DFT results

We ran a thermal average over PBEsol's bands (fitted to HSE06's, with spin-orbit coupling) on zinc-blende germanium carbide (carriers: both) and found that its electron conductivity effective mass (HSE06) is 0.319 m_e and its hole conductivity effective mass (HSE06 bands) is 0.590 m_e.
We ran a thermal average over PBEsol's bands (fitted to HSE06's) on Al$_{4}$C$_{3}$ (aluminum carbide) in P$\bar{3}$m1 (carriers: electrons) and found that its electron conductivity effective mass (HSE06) is 0.264 m_e.